First-principles data

* ordered YSc₀.₅In₀.₅N₂ in P4mm, tetragonal: DFT (r2SCAN) m_h* (harmonic average over directions) 0.402 mₑ
* 1T-TiSe2 in P-3m1, neutral Cu interstitial, 27-atom cell: r2SCAN+D3(BJ) maximum host-atom displacement Δr_max 0.034 Å